Simulation summary

| Crystal | Symmetry | System | Method | Remark | Result |
|---|---|---|---|---|---|
| melt-quenched amorphous Ga$_2$O$_3$-SnO$_2$-ZnO (38.8 mol% ZnO and 21.2 mol% Ga$_2$O$_3$, balance SnO$_2$) | - | - | r2SCAN+rVV10 | a learned potential made the glass | density 5.90 g/cm^3 |
| TlPt$_2$S$_3$ | P$\bar{3}$m1 | at a temperature of 600 K | r2SCAN | - | median group velocity of heat-carrying phonons along the direction of highest thermal conductivity 1.3 km s⁻¹; median phonon lifetime (heat-carrying modes, κ$_{max}$ direction) 5.4 ps |
| melt-quenched amorphous B$_2$O$_3$-SiO$_2$-Al$_2$O$_3$-CaO (35.2 mol% B$_2$O$_3$, 8.5 mol% CaO and 5.6 mol% Al$_2$O$_3$, balance SiO$_2$) | - | - | r2SCAN+rVV10 | a learned potential made the glass | ion-clamped dielectric constant 2.21; total static dielectric constant 4.57 |
| FeSi$_5$ | I4/mcm | (001)-plane biaxial strain: -2% | r2SCAN | - | a 5.699 Å; unit-cell parameter c 9.247 Å; density 4.341 g/cm^3; avg. NN distance r$_{NN}$ 2.343 Å; shortest Si–X distance (X in the first shell) 2.312 Å; longest Si bond length in the first coordination shell 2.681 Å |